DFT results

When a Mg<sub>Sn</sub> center in orthorhombic SnSe (Pnma) (in the growth that favours it most) is calculated with r2SCAN+rVV10 with HSE06 band edges, the formation energy with Fermi level at valence band top (charge 0) is 0.91 eV. When Mg on Cu's site in Cu2MoSe4 (P-42m) (in the growth that favours it most) is calculated with r2SCAN+rVV10 with HSE06 band edges (remark: further charges may be stable), the formation energy with Fermi level at valence band top (charge +1) is 1.27 eV and the formation energy with Fermi level at valence band top (charge -1) is 3.52 eV. When a Zn<sub>In</sub> center in cubic ZnIn<sub>2</sub>S<sub>4</sub> (Fd-3m) (in the growth that favours it most) is calculated with r2SCAN with HSE06 band edges, the formation energy with Fermi level at valence band top (charge +3) is -0.53 eV, the formation energy with Fermi level at valence band top (charge +2) is 0.43 eV, the formation energy with Fermi level at valence band top (charge +1) is 1.77 eV and the formation energy with Fermi level at valence band top (charge -1) is 2.25 eV. We ran r2SCAN+rVV10 with HSE06 band edges on Sm on Na's site in NaSmSe2 (R-3m) (in the growth that favours it most) (remark: further charges may be stable) and found that its formation energy with Fermi level at valence band top (charge +2) is -4.04 eV, its formation energy with Fermi level at valence band top (charge +1) is -1.64 eV and its formation energy with Fermi level at valence band top (charge 0) is 0.87 eV. We ran r2SCAN+rVV10 with HSE06 band edges on a H<sub>i</sub> center in LaBi<sub>3</sub>Se<sub>6</sub> (P2<sub>1</sub>/m) (in the growth that favours it most) and found that its formation energy with Fermi level at valence band top (charge +1) is 0.59 eV and its formation energy with Fermi level at valence band top (charge -1) is 2.64 eV. When a Te<sub>i</sub> center in γ-TeO<sub>2</sub> (in the growth that favours it most) is calculated with r2SCAN with HSE06 band edges, the formation energy with Fermi level at valence band top (charge +4) is -4.83 eV, the formation energy with Fermi level at valence band top (charge +3) is -2.81 eV, the formation energy with Fermi level at valence band top (charge +2) is -1.62 eV, the formation energy with Fermi level at valence band top (charge +1) is 1.10 eV, the formation energy with Fermi level at valence band top (charge 0) is 3.19 eV and the formation energy with Fermi level at valence band top (charge -1) is 6.82 eV. We ran r2SCAN+rVV10 with HSE06 band edges on K on Ba's site in Ba2BiInSe5 (Cmc21) (site 4a at 0 0.13 0.37, in the growth that favours it most) (remark: further charges may be stable) and found that its formation energy with Fermi level at valence band top (charge +1) is 0.85 eV and its formation energy with Fermi level at valence band top (charge -1) is 0.97 eV. We ran r2SCAN with HSE06 band edges on a Zr<sub>Tm</sub> center in double perovskite Ba<sub>2</sub>TmNbO<sub>6</sub> (in the growth that favours it most) (remark: further charges may be stable) and found that its formation energy with Fermi level at valence band top (charge +1) is -4.04 eV.